r2SCAN run on Eu4CmS5 (I4/mmm, no. 139) finished: unit-cell volume = 491.0 Å³, number of atoms in the cell = 20, volume per atom = 24.55 Å³